Simulation summary

r²SCAN+rVV10 with HSE06 band edges predicts that In_Sn in SnPO3F (P21/c) has a zero phonon line (electron capture at charge 0) of 2.55 eV, a relaxation energy (electron capture at charge 0) of 1.44 eV, a mean phonon energy (electron capture at charge 0) of 56 meV, a classical barrier to nonradiative capture (electron capture at charge 0) of 0.22 eV, an emission peak if radiative (electron capture at charge 0) of 1.11 eV and an emission width at 300 K (electron capture at charge 0) of 0.75 eV.
DFT (r2SCAN) predicts that Li3Au4Al (I4/mmm) has a plasma frequency of 7.68 eV, a rms Fermi velocity of 11.5 ×10⁵ m/s, a resistivity times mean free path of 9.91 ×10⁻¹⁶ Ω m², a lowest plasma frequency of 7.63 eV, a highest plasma frequency of 7.70 eV and a resistivity times mean free path along best axis of 9.67 ×10⁻¹⁶ Ω m².
DFT (r2SCAN) predicts that Mg4Ga3 (P-3) has an elastic constant (C15) of 3.3 GPa.
r²SCAN+rVV10 predicts that CdRuCl6 (C2/m) has a formation energy of -0.95 eV/atom.
DFT (r2SCAN) gives Pd3Pt2In (P21/m) an interband ε2 (0.5 eV) of 117, an interband ε2 (0.75 eV) of 67, an interband ε2 (1 eV) of 43, an interband ε2 (1.25 eV) of 34, an interband ε2 (1.5 eV) of 28 and an interband ε2 (2 eV) of 19.
DFT (r2SCAN) predicts that Hf4Sb3 (I-43d) has a bulk modulus of 115 GPa.
hybrid DFT (HSE06) predicts that MgCrN2 (R-3m) has a calculated band gap of 0.21 eV.
HISS gives Ca2Pd (I4/mmm) (remark: doubtful) a density of states within about 0.2 eV of the Fermi level of 0.428 states/eV per atom.
r²SCAN+D3(BJ) predicts that Ba3SrCa2Pd3Ag3 (C2) has a formation energy of -0.40 eV/atom.
DFT (r2SCAN) gives BaAg2BS4 (I-42m) a states at the Fermi level of 0.46 per eV per atom.
r²SCAN+U predicts that CaCr2F10 (C2) has a magnetic moment of 0.00 μB/atom.
DFT (r2SCAN) predicts that CaNi2Pt3 (P6/mmm) (remark: The state that began with all its spins parallel has lost its moments, and lies 13 meV per spin above this order in r2SCAN, which is far less than parallel spins do in the model. So its spins don't follow the model, and none of these values can be relied on) has a mean spins with what they induce (Ni) of 0.52 μB.
DFT (r2SCAN) predicts that a (010)-oriented surface of Zn2OH(OH) (Pmn21) has a surface ionization energy of 6.98 eV.
hybrid DFT (HSE06) gives C6H2Cl4InN2S4 (Cmcm) a sizes of the largest moments within atomic spheres (N) of 0.20 μB.
rVV10 predicts that GeO (Imm2) (at 4 GPa) has a lowest optical phonon at the zone centre (negative if imaginary) of 119.3 cm⁻¹.
DFT (r2SCAN) predicts that TiNbB2 (Amm2) has a resistivity times mean free path along worst axis of 19.0 ×10⁻¹⁶ Ω m².
r²SCAN with HSE06 band edges gives interstitial H in CuHg2InS4 (Pmn21) (in the growth that favours it most) a formation energy with Fermi level at valence band top (charge +1) of 0.48 eV and a formation energy with Fermi level at valence band top (charge 0) of 1.19 eV.
r²SCAN+U+rVV10 predicts that CuOs2F12 (P-1) has a calculated band gap of 1.46 eV.
hybrid DFT (HSE06) predicts that Cu2NiSnS4 (C2) has a calculated least direct gap of 1.14 eV.
DFT-PBEsol gives CsCl-type CoGa (at p = 9 GPa) an elastic constant C44 of 145.0 GPa, a Poisson's ratio (Hill average) of 0.338, a longitudinal speed of sound in a polycrystal of 6.097 km/s, a transverse speed of sound in a polycrystal of 3.015 km/s and an elastic Debye temperature of 453.1 K.
r²SCAN+rVV10 with HSE06 band edges predicts that R-3m GeSb2Te4(0001) on Fm-3m PbF2(111) has a valence offset (film less substrate) of 3.04 eV and a conduction offset (film less substrate) of -2.16 eV.
r²SCAN+U predicts that RbSrVF6 (Imma) has a mean Bader basin volume (Rb) of 27.3 Å³, a mean Bader basin volume (Sr) of 16.7 Å³, a mean Bader basin volume (V) of 7.9 Å³ and a mean Bader basin volume (F) of 16.1 Å³.
DFT (r2SCAN) predicts that ZrNi2Ga5 (I4/mmm) has a formation energy of -0.47 eV/atom.
DFT (r2SCAN) gives Ba7Ru4O15Br2 (R-3m) an elastic constant (C11) of 129 GPa, an elastic constant (C12) of 45.5 GPa, an elastic constant (C13) of 32.6 GPa, an elastic constant (C33) of 96.1 GPa, an elastic constant (C44) of 16.6 GPa and an elastic constant (C14) of 1.3 GPa.
HSEsol+SOC gives VW3 (Fm-3m) a density of states within about 0.2 eV of the Fermi level of 0.270 states/eV per atom and a mean Fermi velocity of 8.498 10⁵ m/s.
HSE06 + spin-orbit coupling predicts that holes in MgBeTe2 (I-42d) has a Seebeck coefficient at 600 K (doping 1e+18 per cm³) of 583 μV/K, a Seebeck coefficient at 600 K (doping 1e+19 per cm³) of 386 μV/K, a Seebeck coefficient at 600 K (doping 1e+20 per cm³) of 201 μV/K and a Seebeck coefficient at 600 K (doping 1e+21 per cm³) of 71 μV/K.
DFT (r2SCAN) gives ZrTiPd2Cu2Al2 (P-4m2) (+2.25% [001] uniaxial strain) a volume of 15.1 Å³/atom.
PBEsol + spin-orbit coupling predicts that HfZnGaAl (Pmmm) has a highest phonon energy of 40 meV.
When BaY2CuO5 (Pnma) is measured, the Curie-Weiss temperature is -38 K (green phase, earlier determination, static magnetic susceptibility). r²SCAN+U predicts that BaY2CuO5 (Pnma) has a mean field temperature of 23 K, a Curie Weiss temperature of -25 K, a magnon bandwidth of 13 meV, a fastest magnon speed of 10 km/s and a slowest magnon speed of 0.99 km/s.
DFT (r2SCAN) predicts that BaCaCuO3 (C2/m) (at 600 K) has a median free path (heat carriers) of 10 nm, a median speed (heat carriers) of 2.8 km/s and a median lifetime (heat carriers) of 3.5 ps.
DFT (r2SCAN) gives Ba3O2S (P-3m1) (remark: without LO-TO splitting) a highest zone-center phonon of 355 cm-1.
DFT (r2SCAN) predicts that SrNi4As3 (P4/mmm) has a states at the Fermi level of 0.66 per eV per atom.